Cr5Sn (C2/m) was studied in r2SCAN meta-GGA, where its unit cell volume (12 atoms) equals 181.8 Å³ and its volume per atom equals 15.15 Å³.
Within DFT (PBEsol), Cs1 K1 Li1 P1 (#160) (remark: doubtful: two programs disagree under PBEsol) is found to have a unit cell volume (hexagonal axes) of 439.1 Å³ and a number of atoms in the cell of 12.
Within rVV10, Ca1 Co1 Fe1 Si2 (#119) is found to have a unit cell volume of 153.3 Å³ and a number of formula units Z of 2.
phosphorus(III) fluoride (#19) was studied in r2SCAN+rVV10, where its unit cell volume equals 251.0 Å³ and its number of formula units Z equals 4.
Au4 Ga1 La2 Si3 (#115) was studied in r2SCAN meta-GGA, where its unit cell volume equals 199.2 Å³ and its number of atoms in the cell equals 10.
ordered GeSe₀.₇₅Te₀.₂₅ (#6) was studied in vdW-DF-cx, where its unit cell volume (8 atoms) equals 198.3 Å³.
Within DFT (PBE), Cr12Mn11B6 (Fm-3m) is found to have a unit cell volume (116 atoms) of 1196 Å³.
Within SevenNet-l3i5 (machine-learned potential), Rh1 Si2 Zn1 (#129) is found to have a unit cell volume (8 atoms) of 116.0 Å³.
Within r2SCAN meta-GGA, Al47 Rh1 Sc16 (#139) is found to have a unit cell volume (128 atoms) of 2177 Å³.
Within r2SCAN meta-GGA, B1 zinc monoselenide is found to have a unit cell volume (Z = 4) of 150.3 Å³.
Within PET-MAD-S 1.6 (machine-learned potential), Ge1 O4 Si1 (#186) is found to have a unit cell volume of 224.2 Å³ and a number of formula units Z of 2.
O8 Ti3 V1 (#12) was studied in MACE-MPA-0 (machine-learned potential), where its unit cell volume (Z = 2) equals 255.5 Å³.
Within DFT (PBEsol), full-Heusler ZrCo2Ga (Fm-3m) is found to have a unit cell volume of 213.0 Å³ and a number of atoms in the cell of 16.
ordered Sn₀.₁₂₅Ge₀.₈₇₅ (#146) was studied in DFT (PBEsol), where its unit cell volume (hexagonal axes, 24 atoms) equals 528.4 Å³.
Within r2SCAN meta-GGA, C1 Ca1 Lu3 O3 (#47) is found to have a unit cell volume of 108.6 Å³, a number of atoms in the cell of 8 and a volume per atom of 13.58 Å³.
Rb26Si6O25 (P-1) was studied in r2SCAN meta-GGA, where its unit cell volume (57 atoms) equals 1233 Å³ and its volume per atom equals 21.64 Å³.